Computed values

[r2SCAN with HSE06 band edges] WO3 [P21/c], O vacancy, site 4e at 0.25 0.18 0.49, in the growth that favours it most (remark: further charges may be stable): formation energy in the +2 charge state with the Fermi level at the valence band maximum = -3.87 eV
[r2SCAN-L] C8H10Se4 [#4] (remark: doubtful: it includes the strain energy of another functional's geometry): ΔHf = 0.00 eV atom⁻¹
[r2SCAN meta-GGA] titanium niobium silicide TiNb2Si6 [#21]: modulus of rigidity = 145 GPa, tensile modulus = 340 GPa, Poisson's ratio ν = 0.17, calculated density = 5.16 g/cc, bulk modulus B = 172 GPa, A^U = 0.09
[DFT (PBEsol)] strontium zirconium aluminum oxide Sr2ZrAlO6 [#225]: ρ(300 K) = 34.4 μΩ-cm
[r2SCAN meta-GGA] HfZr3Fe6Al2 intermetallic [#156]: bulk modulus = 132 GPa
[r2SCAN meta-GGA] hafnium copper silicide HfCuSi [#62]: CIELAB lightness = 76, redness (a*) = -2, CIELAB b* = 4, chroma C* = 4
[r2SCAN meta-GGA] Zr2MoIr intermetallic [#123]: average QTAIM atomic volume of Zr = 13.5 Å^3, average QTAIM atomic volume of Mo = 20.4 Å^3, average QTAIM atomic volume of Ir = 24.6 Å^3
[r2SCAN meta-GGA] YHfPd2 [P4/mmm]: elastic constant C11 = 158 GPa, elastic constant C12 = 97.2 GPa, elastic constant C13 = 97.9 GPa, elastic constant C33 = 160 GPa, elastic constant C44 = 27.6 GPa, elastic constant C66 = 44.0 GPa